Calculated properties

[r²SCAN] K2Tl3InBr6 (C2), +0.5% biaxial strain in the (001) plane: largest Br–ligand distance in the first coordination shell = 3.379 Å, strain along the (001) plane normal = -0.720 %